Task: estimate the HSE06 hybrid DFT result for LiNbOsSn (space group F4̄3m).
Answer: conventional cell volume 250.0 Å³ and number of atoms in the cell 16

Task: estimate the r2SCAN+rVV10 result for Pb9As4S15 (space group R3m).
Answer: conventional cell volume (hexagonal axes) 2135 Å³ and number of formula units Z 3

Q: What does r2SCAN meta-GGA give for Ti6ZnBi (space group P-6m2)?
A: The conventional cell volume is 141.1 Å³ and the number of formula units Z is 1.

Task: estimate the DFT (PBEsol) result for BaMg₄Ge₂Si (space group P4/mmm).
Answer: conventional cell volume (Z = 1) 182.9 Å³

Task: estimate the DFT (PBEsol) result for Fe₄ZnSi₃ (space group Im3̄m).
Answer: conventional cell volume (Z = 2) 167.5 Å³ and volume per atom 10.47 Å³

Task: estimate the WC result for K₂MgCdBi₂ (space group P4̄m2).
Answer: conventional cell volume 197.3 Å³, number of formula units Z 1 and volume per atom 32.89 Å³

Task: estimate the DFT-LDA result for TiHfCP (space group P4/mmm).
Answer: conventional cell volume 54.69 Å³, number of atoms in the cell 4 and volume per atom 13.67 Å³

Q: What does DFT (PBEsol) give for HfVCN (space group P4/mmm) (remark: doubtful)?
A: The conventional cell volume is 41.76 Å³ and the number of atoms in the cell is 4.

Task: estimate the DFT-LDA result for KLiZnTe2 (space group I-4m2).
Answer: conventional cell volume 261.1 Å³, number of atoms in the cell 10 and volume per atom 26.11 Å³

Task: estimate the r2SCAN meta-GGA result for BaNb₄O₆ (space group P4/mmm).
Answer: conventional cell volume 144.4 Å³ and number of formula units Z 1

Q: What does r2SCAN meta-GGA give for Mg₂Ir₅GeB₂ (space group P4/mbm)?
A: The conventional cell volume (20 atoms) is 258.4 Å³.

Q: What does r2SCAN meta-GGA give for K₄GeCS₆ (space group P6̄2m)?
A: The conventional cell volume is 339.4 Å³ and the number of atoms in the cell is 12.

Q: What does r2SCAN meta-GGA give for Cu₂SbTe₂ (space group Pnma)?
A: The conventional cell volume is 537.0 Å³ and the number of formula units Z is 4.

Task: estimate the r2SCAN meta-GGA result for rock-salt LiCl (space group Fm-3m).
Answer: conventional cell volume (8 atoms) 133.0 Å³

Q: What does r2SCAN+rVV10 give for LaYAu₄ (space group P4/mmm)?
A: The conventional cell volume is 131.7 Å³, the number of atoms in the cell is 6 and the volume per atom is 21.95 Å³.

Task: estimate the DFT (PBEsol) result for Ga3AlN2As2 (space group R3m).
Answer: conventional cell volume (hexagonal axes) 397.3 Å³, number of formula units Z 3 and volume per atom 16.55 Å³

Task: estimate the rev-vdW-DF2 result for MgGeN2 (space group P3m1).
Answer: conventional cell volume 48.58 Å³ and number of formula units Z 1

Task: estimate the r2SCAN meta-GGA result for TiNiAl₂ (space group P4/mmm).
Answer: conventional cell volume 55.86 Å³ and number of formula units Z 1

Q: What does DFT (PBEsol) give for cadmium metastannate (space group Pnma)?
A: The conventional cell volume (Z = 4) is 242.5 Å³.

Task: estimate the vdW-DF2 result for VNb2Si2C5 (space group P3m1).
Answer: conventional cell volume (Z = 1) 128.4 Å³

Q: What does r2SCAN+D3(BJ) give for MgYAuGa (space group F4̄3m)?
A: The conventional cell volume (16 atoms) is 319.3 Å³.

Task: estimate the PET-OMat-S (machine-learned potential) result for Na₂ThAs₂ (space group P3̄m1).
Answer: conventional cell volume 133.9 Å³ and number of atoms in the cell 5

Task: estimate the MACE-MPA-0 (machine-learned potential) result for La₂Ni₄ZnGa₃ (space group P4̄m2).
Answer: conventional cell volume 178.0 Å³ and number of atoms in the cell 10

Q: What does mBEEF give for LiAuF₂ (space group R3̄m)?
A: The conventional cell volume (hexagonal axes) is 142.6 Å³, the number of atoms in the cell is 12 and the volume per atom is 11.88 Å³.